triclinic K2Mn(SO4)2·2H2O (P-1) / r2SCAN+U and HSE06 / static dielectric constant: 6.2
orthorhombic AsSbSr2Zn (Cmc21) / r2SCAN+rVV10 / distance to the next valence band: 0.38 eV
monoclinic AgAs2O7Pd (C2) / r2SCAN shifted to the HSE06 gap / computed onset above band gap: 0.09 eV / onset of direct absorption at 10 per μm: 1.55 eV / direct absorption at 589 nm: 19 per μm / efficiency of an ideal solar cell 0.5 μm thick by direct absorption: 29.9 %
monoclinic Au2PdSb4 (C2/m) / r2SCAN meta-GGA / interband ε2 (0.5 eV): 92 / interband ε2 (0.75 eV): 59 / interband ε2 (1 eV): 51 / interband ε2 (1.25 eV): 50 / interband ε2 (1.5 eV): 40 / interband ε2 (2 eV): 25
monoclinic Br5ITl6 (C2/m) / r2SCAN+rVV10 / electrons per atom (filled shells, Tl 6s): 2.0 / band centre from the valence band top (filled shells, Tl 6s): -4.01 eV / electrons per atom (filled shells, Tl 6p): 0.8 / electrons per atom (filled shells, I 5p): 5.2 / band centre from the valence band top (filled shells, I 5p): -1.63 eV / electrons per atom (filled shells, Br 4p): 5.4
tetragonal Co3Ga4Mn (P4/mmm), uniaxial ε_[001] = +3%, ε_⊥ = 0 / PET-OMat-S (machine-learned potential) (remark: doubtful: it relaxed to a cell whose proportions differ from the given one's by over 8%) / energy relative to the unstrained cell: 5.640 meV/atom / uniaxial stress, positive in tension: 4.753 GPa
hexagonal AuLa3S7Sn (P63) / r2SCAN meta-GGA / band centre from the valence band top (filled shells, Sn 5s): -8.42 eV / electrons per atom (filled shells, Sn 5p): 2.0 / electrons per atom (filled shells, S 3p): 4.7 / band centre from the valence band top (filled shells, S 3p): -2.23 eV
cubic In5Mg3Ni4 (P-43m) / r2SCAN meta-GGA / formation energy: -0.12 eV per atom
trigonal GeMn2Rh3 (P-3m1) / WC / density of states within about 0.2 eV of the Fermi level: 0.283 states/eV per atom / spin polarisation near the Fermi level: 69.25 % / largest spin moment on one atom: 3.740 μB
Na2CePuS4 (P2/m) / HSE06 hybrid DFT / computed least direct gap: 2.70 eV
BaRuO4F (P-1), (001) surface, ending in 2 O over Ru / r2SCAN meta-GGA / tensile surface stress averaged over directions: 0.3 N/m
orthorhombic InPd5Zn2 (Pbam) / r2SCAN meta-GGA / quadrupole coupling size (In): 150 MHz / highest NQR line (In): 24.2 MHz
SrY2O4 (Cmcm), holes / HSE06 with spin–orbit coupling / highest power factor over relaxation time (300 K): 14 ×10¹⁰ W/(m K² s) / highest power factor over relaxation time (600 K): 27 ×10¹⁰ W/(m K² s) / highest power factor over relaxation time (900 K): 35 ×10¹⁰ W/(m K² s)
cubic Br6Cs2KV (Fm-3m), FM / MS2 / spin polarisation near the Fermi level: 99.95 % / largest spin moment on one atom: 1.870 μB
P312 SrGeTeO6(0001)/P63/mmc WSe2(0001) junction / r2SCAN+rVV10 / work of separation: 0.309 J/m² / shortest distance across: 3.15 Å / interface dipole: -0.409 eV
triclinic C28H28CuN14 (P-1) / HSE06 hybrid DFT / sizes of the largest moments within atomic spheres (Cu): 0.74 μB
orthorhombic SiP2 (Pnma), at 300 K / r2SCAN+rVV10 / frequency below which heat is carried in 100 nm grains (50%): 113 cm-1 / frequency below which heat is carried in 100 nm grains (90%): 209 cm-1
tetragonal Cd5S4Te (I-4m2) / BSE on r2SCAN / linear dichroism of the S K edge: 0.07 Mb / depth of the S K edge's first peak under the conduction band by the Bethe-Salpeter equation: -1.7 eV
P63/mmc WS2(0001) on top of I41/amd Mg2NF(101) / r2SCAN+rVV10 with HSE06 band edges / valence offset (film less substrate): -0.38 eV / conduction offset (film less substrate): -2.55 eV
monoclinic Fe3PdSb8 (P2/m) / r2SCAN meta-GGA / computed band gap: 0.00 eV
orthorhombic Li2SiTe3 (Imm2) / HSE06 hybrid DFT / lattice constant a: 4.177 Å / lattice constant b: 13.04 Å / lattice constant c: 6.455 Å / density: 4.013 g/cm³ / mean distance to the nearest neighbour: 2.566 Å / mean distance from Si to its 4 nearest neighbours: 2.547 Å
2H-WSe2 (P63/mmc), vacancy of Se next to a vacancy of W / HSE06 hybrid DFT (remark: a lower state of v_Se–v_W(-1) may be missing) / transition level above valence band (0/-1): 0.43 eV / transition level below conduction band (0/-1): 1.02 eV
Ba2ZnZrS5 (Cmc21) / r2SCAN+rVV10 / electron density of states mass: 0.99 m_e / effective density of conduction states at 300 K: 2.5e+19 per cm³ / distance to the next conduction band: 0.24 eV / hole mass: 1.5 m_e / hole density of states mass: 1.6 m_e / effective density of valence states at 300 K: 5e+19 per cm³
cubic Fe4Ga4La3 (I-43m) / r2SCAN meta-GGA / elastic constant (C11): 128 GPa / elastic constant (C12): 48.0 GPa / elastic constant (C44): 34.7 GPa